Calculations on Y6Al2N [Fm-3m] with SCAN+rVV10 (remark: doubtful: the average over energy may be far from the value at the Fermi level itself, and can even change the other way) yield a mean density of states in a window of roughly ±0.2 eV centred on E_F of 0.782 states/eV per atom.
With r2SCAN meta-GGA, we obtain for ordered In0.5Ga0.5S [I4/mcm] a mean density of states in a window of roughly ±0.2 eV centred on E_F of 0.047 states/eV per atom.
Calculations on a (101) surface slab of Hf2Ni2Ga (about 12 Å thick (on the ordered crystal's own axes)) with GGA-PBEsol yield a mean density of states in a window of roughly ±0.2 eV centred on E_F of 0.708 states/eV per atom.
With r2SCAN meta-GGA, we obtain for Hf3S4Te2 [P3m1] a mean density of states in a window of roughly ±0.2 eV centred on E_F of 0.188 states/eV per atom.
Calculations on Ti2TaSi3 [Pmmm] with r2SCAN-L yield a mean density of states in a window of roughly ±0.2 eV centred on E_F of 0.629 states/eV per atom.
With r2SCAN meta-GGA, we obtain for Ti4V5 [I4/mmm] (remark: doubtful: the cells may be in different spin or electronic states, so their differences needn't come from the stated change) a mean density of states in a window of roughly ±0.2 eV centred on E_F of 1.837 states/eV per atom.
Calculations on the (010) surface of Sc2HfPd3Ge3 [Amm2] (17.4 Å film) with r2SCAN+D3(BJ) yield a mean density of states in a window of roughly ±0.2 eV centred on E_F of 0.526 states/eV per atom.
With r2SCAN meta-GGA, we obtain for Ru2Cu [P-6m2] a mean density of states in a window of roughly ±0.2 eV centred on E_F of 0.655 states/eV per atom, a spin polarization P close to the Fermi level of 3.96 % and a largest single-site spin moment (m_max) of 0.996 μ_B.
Calculations on TiHf2TaSi4 [Pmmm] (+1.5% uniaxial strain along [100]) with optB88-vdW yield a mean density of states in a window of roughly ±0.2 eV centred on E_F of 0.517 states/eV per atom.
With SCAN, we obtain for nickel trialuminide [Pmmm] (+0.8% biaxial strain in the (001) plane) a mean density of states in a window of roughly ±0.2 eV centred on E_F of 0.361 states/eV per atom, an average band velocity magnitude at E_F of 8.183 10⁵ m/s, a strain energy per atom of 0.609 meV per atom and a mean in-plane stress (negative in compression) of 0.865 GPa.
With BEEF-vdW, we obtain for the (010) surface of Sc3Ru2Co [Cmmm] (13.3 Å film) a mean density of states in a window of roughly ±0.2 eV centred on E_F of 0.735 states/eV per atom.
Calculations on LaScS2 [R3m] with HSE06 hybrid DFT yield a mean density of states in a window of roughly ±0.2 eV centred on E_F of 0.225 states/eV per atom.